Computed values

According to r2SCAN+rVV10, Hf3WSe8 (space group P-6m2) has a volume of the conventional unit cell of 288.1 Å³, a number of atoms in the cell of 12 and a volume per atom of 24.01 Å³. At the r2SCAN+U level, VHfCa2O6 (space group P21/c) shows a volume of the conventional unit cell (20 atoms) of 234.8 Å³ and a volume per atom of 11.74 Å³. According to DFT (r2SCAN), Ga2Cu2PdNiZr2 (space group P-4m2) has a volume of the conventional unit cell (Z = 1) of 120.0 Å³. At the PET-MAD-S 1.6 (machine-learned potential) level, Zr2Ge (space group P4/nmm) shows a volume of the conventional unit cell (Z = 2) of 122.5 Å³. At the hybrid DFT (HSE06) level, Pt3SbP5 (space group P3) shows a volume of the conventional unit cell (Z = 4) of 595.1 Å³. At the PET-OMat-S (machine-learned potential) level, Cu2InGaO4 (space group P-3m1) shows a volume of the conventional unit cell (8 atoms) of 102.5 Å³. At the r2SCAN+rVV10 level, Na4Ge2Se5 (space group P-1) shows a volume of the conventional unit cell (22 atoms) of 541.0 Å³. At the DFT-PBEsol level, HfGe5N4O6 (space group Cm) shows a volume of the conventional unit cell of 360.8 Å³, a number of atoms in the cell of 32 and a volume per atom of 11.28 Å³. According to PBE+D3(BJ), NiO2 (space group P63/mmc) has a volume of the conventional unit cell of 65.61 Å³, a number of formula units Z of 2 and a volume per atom of 10.93 Å³. At the PBE+D3(BJ) level, Al2B2N3As (space group R3m) shows a volume of the conventional unit cell (hexagonal axes) of 244.2 Å³ and a number of atoms in the cell of 24. At the DFT-PBEsol level, tetragonal perovskite TiBaO3 shows a volume of the conventional unit cell (Z = 1) of 64.06 Å³ and a volume per atom of 12.81 Å³. At the DFT (r2SCAN) level, Au2Si3Bi (space group P-1) shows a volume of the conventional unit cell of 1547 Å³ and a number of formula units Z of 12. At the DFT (LDA) level, ZrN (space group F-43m) shows a volume of the conventional unit cell of 117.6 Å³ and a number of formula units Z of 4. At the EAM (force field) level, Al5AgTi4 (space group P4/mmm) shows a volume of the conventional unit cell (Z = 1) of 173.5 Å³. According to DFT-PBEsol, SnCuAg (space group P3m1) has a volume of the conventional unit cell of 53.25 Å³, a number of formula units Z of 1 and a volume per atom of 17.75 Å³. At the r2SCAN-L level, Pt3Rh (space group Pmmm) shows a volume of the conventional unit cell of 61.12 Å³ and a number of formula units Z of 1. At the PBEsol+U level, InScGd2O (space group P4/mmm) (remark: not the ground state) shows a volume of the conventional unit cell (Z = 1) of 102.4 Å³ and a volume per atom of 20.48 Å³. At the rVV10 level, CO2-III (space group Cmce) shows a volume of the conventional unit cell of 167.8 Å³, a number of formula units Z of 4 and a volume per atom of 13.98 Å³. According to r2SCAN+rVV10, SrK6Br8 (space group Fm-3m) has a volume of the conventional unit cell of 2234 Å³ and a number of formula units Z of 4. At the DFT-PBE level, Pt3Ti3Ge2Si (space group I-4m2) shows a volume of the conventional unit cell (18 atoms) of 317.3 Å³ and a volume per atom of 17.63 Å³. At the DFT (r2SCAN) level, Fe2Ho2Si2C (space group C2/m) shows a volume of the conventional unit cell (14 atoms) of 215.0 Å³. According to GFN1-xTB (tight binding), SiSn (space group P63mc) has a volume of the conventional unit cell of 330.5 Å³ and a number of atoms in the cell of 12. According to PET-MAD-S 1.6 (machine-learned potential), Ti3Ge (space group Cmcm) has a volume of the conventional unit cell (16 atoms) of 255.5 Å³. According to DFT (r2SCAN), Ru6ScY5 (space group Immm) has a volume of the conventional unit cell of 454.8 Å³ and a number of atoms in the cell of 24.